Simulation summary

r²SCANh gives WBO4 (space group I41/amd, no. 141) a volume of the unit cell (Z = 4) of 210.5 Å³.
vdW-DF3-opt1 gives Si4CSnGe2 (space group Cm) a volume of the unit cell (16 atoms) of 312.3 Å³.
LDA gives LiBaBi (space group P63/mmc) a volume of the unit cell of 187.1 Å³, a number of formula units Z of 2 and a volume per atom of 31.18 Å³.
PBEsol gives ordered Mg0.25Cd0.75Te (space group Amm2, no. 38) a volume of the unit cell of 543.4 Å³ and a number of atoms in the cell of 16.